crystal	space group	theory	VB1–VB2 splitting in the spin channel of the VBM [eV]
GdTlNa2O4	No. 69	r2SCAN	0.02
MoVCrO7	No. 2	r2SCAN+U	0.01